Calculated properties

crystal  space group  functional  result
rhombohedral K2U3SnS8  R3m  r2SCAN+rVV10  hole mass (in the ab plane) 5.7 m_e
rhombohedral CaPbBi2O6  R3  DFT (r2SCAN)  hole mass (in the ab plane) 9.3 m_e; hole mass (along c) 15 m_e